A platinum interstitial defect in Hf33.33O66.67 glass was studied in HSE06 (remark: this method missed its lab check; a learned potential made the glass), where its spread (1σ) across sites of the vertical defect level above E_v for charge +4 to +3 equals 0.81 eV, its spread (1σ) across sites of the vertical defect level above E_v for charge +3 to +2 equals 0.39 eV, its spread (1σ) across sites of the vertical defect level above E_v for charge +2 to +1 equals 0.39 eV, its spread (1σ) across sites of the vertical defect level above E_v for charge +1 to +2 equals 0.18 eV, its spread (1σ) across sites of the vertical defect level above E_v for charge +1 to 0 equals 0.28 eV and its spread (1σ) across sites of the vertical defect level above E_v for charge 0 to +1 equals 0.32 eV.